Simulation summary

- triclinic C16H22Fe3N2O20P4 [P-1]: r²SCAN+rVV10 density 2.18 g/cm³
- EuRuGa [P4/nmm]: DFT-r2SCAN magnetisation 1.22 T, spin polarisation at Fermi level 52 %
- amorphous Ge47Te53: r²SCAN+rVV10 (remark: a learned potential made the glass) density 5.509 g/cm³, Young's modulus 26.028 GPa, mean coordination 2.933, mean bond length 2.715 Å, formation energy 0.062 eV/atom
- orthorhombic potassium thioarsenate [Pnma]: r²SCAN+rVV10 shifted to the HSE06 gap refractive index at 589 nm (along a) 2.07, refractive index at 589 nm (along b) 2.08, refractive index at 589 nm (along c) 2.03
- monoclinic C6H3F3 [C2/c]: r²SCAN+rVV10 electron density of states mass 6.9 m_e, effective density of conduction states at 300 K 4.5e+20 per cm³, distance to the next conduction band 0.00 eV, hole mass 6.4 m_e, hole density of states mass 12 m_e, effective density of valence states at 300 K 9.9e+20 per cm³
- orthorhombic Ba2BN2F [Pnma], at T = 300 K: DFT-r2SCAN frequency below which heat is carried (90%) 99 cm-1
- orthorhombic Mg3RhGa [Cmcm]: DFT-r2SCAN states at the Fermi level per eV per atom of its element (Rh 4d) 0.26, states at the Fermi level per eV per atom of its element (Ga 4s) 0.029, states at the Fermi level per eV per atom of its element (Ga 4p) 0.48
- monoclinic InMoO4 [C2/c]: r²SCAN+U (remark: without LO-TO splitting) top optical phonon 784 cm-1
- NbCl4 [C2/m], electrons: r²SCAN+SOC (remark: The undoped crystal's own electrons and holes change the coefficient by 10 μV/K or more up to 10¹⁸ per cm³ at 900 K, and the second set's often at heavier doping and lower temperature too. Those values hang on the gap, and on giving electrons and holes the same relaxation time. r2SCAN usually makes a gap too narrow. HSE06 gives these bands a gap of 2.02 eV) Seebeck coefficient at 600 K (doping 1e+18 per cm³) -714 μV/K, Seebeck coefficient at 600 K (doping 1e+19 per cm³) -516 μV/K, Seebeck coefficient at 600 K (doping 1e+20 per cm³) -319 μV/K, Seebeck coefficient at 600 K (doping 1e+21 per cm³) -130 μV/K
- monoclinic ScInS3 [P21/m], electrons in the conduction band: r²SCAN+SOC Seebeck coefficient at 900 K (doping 1e+18 per cm³) -745 μV/K, Seebeck coefficient at 900 K (doping 1e+19 per cm³) -546 μV/K, Seebeck coefficient at 900 K (doping 1e+20 per cm³) -349 μV/K, Seebeck coefficient at 900 K (doping 1e+21 per cm³) -162 μV/K
- hexagonal Ba4IrCuZn2 [P-6m2], (0001) face, Ba-terminated, with IrZn beneath: r²SCAN+rVV10 work function 2.55 eV
- rhombohedral AgFe(CO3)2 [R-3], at T = 600 K: r²SCAN+U median free path (heat carriers) 6.7 nm, median speed (heat carriers) 2.6 km/s, median lifetime (heat carriers) 2.7 ps
- tetragonal Co3RuPd2 [P4/mmm]: DFT-r2SCAN bulk modulus 199 GPa
- monoclinic Cd3O2S [Cc]: DFT-r2SCAN shear modulus 16.0 GPa, Young's modulus 45.2 GPa, Poisson ratio 0.41, density 5.91 g/cm³, hydrostatic bulk modulus 87.6 GPa, universal anisotropy index 2.6
- hexagonal Mn4SnSb3 [P-6m2]: DFT-r2SCAN log moment slope with log volume 0.65, hydrostatic bulk modulus 59.2 GPa
- hexagonal W4Mn3 [P6/mmm]: DFT-r2SCAN calculated band gap 0.00 eV
- tetragonal YAgGa2Al [I-4m2]: DFT-r2SCAN elastic constant (C11) 154 GPa, elastic constant (C12) 51.6 GPa, elastic constant (C13) 56.5 GPa, elastic constant (C33) 185 GPa, elastic constant (C44) 62.4 GPa, elastic constant (C66) 47.6 GPa
- monoclinic RhSbTe [P21/c]: DFT-r2SCAN nearest neighbours (Rh–Sb) 2.62 Å, nearest neighbours (Rh–Te) 2.65 Å
- orthorhombic magnesium selenate [Cmcm], valence-band holes: r²SCAN+SOC highest power factor over relaxation time (300 K) 16 ×10¹⁰ W/(m K² s), highest power factor over relaxation time (600 K) 37 ×10¹⁰ W/(m K² s), highest power factor over relaxation time (900 K) 47 ×10¹⁰ W/(m K² s)
- rhombohedral ZrNbAl3Ga [R3m]: PET-MAD-S 1.6 (machine-learned potential) volume 16.3 Å³/atom
- orthorhombic CsErZnSe3 [Cmcm]: r²SCAN+rVV10 and r²SCAN electron Frohlich coupling 2.09, electron polaron binding 45 meV, electron polaron mass 0.91 m_e, hole Frohlich coupling 2.23, hole polaron binding 48 meV, hole polaron mass 1.1 m_e
- monoclinic LiFe(CO3)(SO4) [P21]: r²SCAN+U nearest neighbours (C–O) 1.23 Å, nearest neighbours (S–O) 1.46 Å, nearest neighbours (Li–O) 1.87 Å, nearest neighbours (Fe–O) 2.00 Å
- rhombohedral ZrNb3O6 [R-3]: DFT-r2SCAN hole mass (in the ab plane) 2.1 m_e, hole mass (along c) 5.0 m_e
- tetragonal ordered Mg0.5Hg0.5Te [I-42d]: r²SCAN+rVV10 mean Bader charge (Mg) 1.60 e, mean Bader charge (Hg) 0.20 e, mean Bader charge (Te) -0.90 e